First-principles data

PbBeSnTe3 (Imm2) was studied in MACE-MPA-0 (machine-learned potential), where its min. optical phonon freq. at Γ (imag. as negative) equals -306.2 cm-1.